Computed values

Q: What does r2SCAN+rVV10 give for Ba2TiSe4 (P21/m, monoclinic) (at 300 K)?
A: The frequency at 50% cumulative lattice thermal conductivity for 100 nm grains is 33 1/cm and the frequency at 90% cumulative lattice thermal conductivity for 100 nm grains is 110 1/cm.